crystal, symmetry, system, theory, remark, atomic volume [Å^3/atom]
MnCo3Ga4, P4/mmm, +2% uniaxial strain along [001], r²SCAN, -, 12
Pd2Au8InSn, P-1, -, r²SCAN, -, 18
Nb₄SiC₂S, P6̄m2, -, r²SCAN, -, 14
Sc3CoPt2, P4/mmm, -, HISS, -, 17
Sb₃AsO₆, R3̄m, -, r²SCAN+rVV10, -, 17
LiAlSiGeO6, P2, +1% biaxial strain in the (010) plane, LAK, doubtful: the cell isn't fully relaxed, 14
CrMn₂O₄, P1̄, -, r²SCAN+U, -, 11
Ag3Al, Imm2, -, r²SCAN, -, 17
NaAg11Sb4O16, P2, -, SevenNet-0 (machine-learned potential), -, 15
RhKSe₂, R3̄m, -, r²SCAN, -, 23
Ag6Zn2In, C2/c, -, r²SCAN, -, 17
V₄Mn₃CaO₁₂, C2/m, -, r²SCAN+U, -, 10
MoMgLiF₆, P3̄1c, -, r²SCAN+U, -, 11
Sc₈Se, P6̄2m, -, r²SCAN, -, 23
Zn₁₁NiSc, C2/m, -, r²SCAN, -, 14
CrB-type ScSi, Cmcm, -, r²SCAN, -, 18